We ran r2SCAN+rVV10 with HSE06 band edges on PbFI on MoSTe (remark: this method failed a lab check: barrier for holes) and found that its valence band discontinuity ΔEv (positive if higher in MoSTe) is 2.183 eV.
We ran r2SCAN+rVV10 with HSE06 band edges on the SnO/MoTe₂ vdW heterojunction (remark: this method failed a lab check: barrier for holes) and found that its valence band discontinuity ΔEv (positive if higher in MoTe₂) is 1.07 eV.
When the HfSe₂/MoSe₂ vdW heterojunction is calculated with r2SCAN+rVV10 with HSE06 band edges (remark: this method failed a lab check: barrier for holes), the valence band discontinuity ΔEv (positive if higher in MoSe₂) is 0.244 eV.
We ran r2SCAN+rVV10 with HSE06 band edges on the LaOCl/ZrNI vdW heterojunction (remark: this method failed a lab check: barrier for holes) and found that its valence band discontinuity ΔEv (positive if higher in ZrNI) is 2.70 eV.
We ran r2SCAN+rVV10 with HSE06 band edges on the SnO/phosphorene vdW heterojunction (remark: this method failed a lab check: barrier for holes) and found that its valence band discontinuity ΔEv (positive if higher in phosphorene) is 0.803 eV.
When the WSTe/WSeS vdW heterojunction is calculated with r2SCAN+rVV10 with HSE06 band edges (remark: this method failed a lab check: barrier for holes), the valence band discontinuity ΔEv (positive if higher in WSeS) is -1.22 eV.
When the Mo₀.₂₅W₀.₇₅S₂/HfSSe vdW heterojunction is calculated with r2SCAN+rVV10 with HSE06 band edges (remark: this method failed a lab check: barrier for holes), the valence band discontinuity ΔEv (positive if higher in HfSSe) is -0.222 eV.
When the ZrNBr/phosphorene vdW heterojunction is calculated with r2SCAN+rVV10 with HSE06 band edges (remark: this method failed a lab check: barrier for holes), the valence band discontinuity ΔEv (positive if higher in phosphorene) is 1.614 eV.
When PbFI on SnSe2 is calculated with r2SCAN+rVV10 with HSE06 band edges (remark: this method failed a lab check: barrier for holes), the valence band discontinuity ΔEv (positive if higher in SnSe₂) is 0.428 eV.
We ran r2SCAN+rVV10 with HSE06 band edges on the MgAl₂S₄/Mo₀.₅W₀.₅S₂ vdW heterojunction (remark: this method failed a lab check: barrier for holes) and found that its valence band discontinuity ΔEv (positive if higher in Mo₀.₅W₀.₅S₂) is -0.091 eV.
We ran r2SCAN+rVV10 with HSE06 band edges on the ZrNBr/WS₂ vdW heterojunction (remark: this method failed a lab check: barrier for holes) and found that its valence band discontinuity ΔEv (positive if higher in WS₂) is 1.155 eV.
We ran r2SCAN+rVV10 with HSE06 band edges on the WSeS/Mo₀.₂₅W₀.₇₅Se₂ vdW heterojunction (remark: this method failed a lab check: barrier for holes) and found that its valence band discontinuity ΔEv (positive if higher in Mo₀.₂₅W₀.₇₅Se₂) is 0.546 eV.
When the Mo₀.₅W₀.₅S₂/HfSe₂ vdW heterojunction is calculated with r2SCAN+rVV10 with HSE06 band edges (remark: this method failed a lab check: barrier for holes), the valence band discontinuity ΔEv (positive if higher in HfSe₂) is 0.182 eV.
We ran r2SCAN+rVV10 with HSE06 band edges on the ZrS₂/Mo₀.₂₅W₀.₇₅Se₂ vdW heterojunction (remark: this method failed a lab check: barrier for holes) and found that its valence band discontinuity ΔEv (positive if higher in Mo₀.₂₅W₀.₇₅Se₂) is 1.58 eV.
We ran r2SCAN+rVV10 with HSE06 band edges on the In2Se3-tet/WSe₂ vdW heterojunction (remark: this method failed a lab check: barrier for holes) and found that its valence band discontinuity ΔEv (positive if higher in WSe₂) is 0.236 eV.
When the SnS₂/HfNI vdW heterojunction is calculated with r2SCAN+rVV10 with HSE06 band edges (remark: this method failed a lab check: barrier for holes), the valence band discontinuity ΔEv (positive if higher in HfNI) is 2.154 eV.
When the GeBi₂Te₄/HfNI vdW heterojunction is calculated with r2SCAN+rVV10 with HSE06 band edges (remark: this method failed a lab check: barrier for holes), the valence band discontinuity ΔEv (positive if higher in HfNI) is 0.0813 eV.
We ran r2SCAN+rVV10 with HSE06 band edges on the Sb₂Te₃/WSi₂N₄ vdW heterojunction (remark: this method failed a lab check: barrier for holes) and found that its valence band discontinuity ΔEv (positive if higher in WSi₂N₄) is -0.557 eV.
When the HfSeS/PdS₂ vdW heterojunction is calculated with r2SCAN+rVV10 with HSE06 band edges (remark: this method failed a lab check: barrier for holes), the valence band discontinuity ΔEv (positive if higher in PdS₂) is -0.0926 eV.